Calculated properties

According to vdW-DF3-opt1, Ba2SrAlO (space group P4/mmm) has a volume of the unit cell of 150.0 Å³ and a number of atoms in the cell of 5.
At the r2SCAN+rVV10 level, monoclinic NiTiF8 (space group C2/c) shows a volume of the unit cell of 933.6 Å³, a number of formula units Z of 8 and a volume per atom of 11.67 Å³.
According to HSE06 hybrid DFT, tetragonal AgCd2AlTe4 (space group I-42m) has a volume of the unit cell of 528.4 Å³ and a number of atoms in the cell of 16.
According to MACE-MPA-0 (machine-learned potential), cubic Ba2OsCoO6 (space group Fm-3m) (remark: not the ground state) has a volume of the unit cell of 554.4 Å³ and a number of formula units Z of 4.
At the SevenNet-l3i5 (machine-learned potential) level, rhombohedral CrRu2Si (space group R-3m) shows a volume of the unit cell (hexagonal axes) of 156.4 Å³, a number of atoms in the cell of 12 and a volume per atom of 13.03 Å³.
According to r2SCAN+rVV10, BiOS (space group Cmce) has a volume of the unit cell (Z = 8) of 442.8 Å³ and a volume per atom of 18.45 Å³.
According to DFT (PBEsol), Al3PAsSb (space group Cm) has a volume of the unit cell of 287.5 Å³ and a number of formula units Z of 2.
According to DFT (PBEsol), tetragonal YGaV2O8 (space group I-4) has a volume of the unit cell (Z = 2) of 255.9 Å³.
At the r2SCAN+D4 level, monoclinic ordered Cd0.8Hg0.2S0.6Te0.4 (space group Cm) shows a volume of the unit cell (20 atoms) of 572.4 Å³ and a volume per atom of 28.62 Å³.
At the DFT (PBEsol) level, tetragonal V6WPd (space group I4/mmm) shows a volume of the unit cell (Z = 2) of 214.2 Å³.
At the SevenNet-l3i5 (machine-learned potential) level, orthorhombic SnHfSi2O8 (space group Imm2) shows a volume of the unit cell of 248.6 Å³ and a number of atoms in the cell of 24.
According to PBE+D3(BJ), Ag6O2ClBr (space group P4/mmm) has a volume of the unit cell of 181.0 Å³ and a number of formula units Z of 1.